intermetallic Mo5Ag3 in C2/m by WC → volume of the unit cell (Z = 2) 256.3 Å³